Ta6CN2 [P-31m], partner: Mg(0001), face: (0 0 1) by r2SCAN+rVV10 → adhesion energy per unit area on Mg(0001) calculated with r2SCAN+rVV10 3.39 J/m^2
Hf4N3 (hafnium nitride) [R3m] by r2SCAN+rVV10 → adhesion energy per unit area on Mg(0001) calculated with r2SCAN+rVV10 3.01 J/m^2, W_ad/W_coh with Mg(0001) (r²SCAN+rVV10) 2.123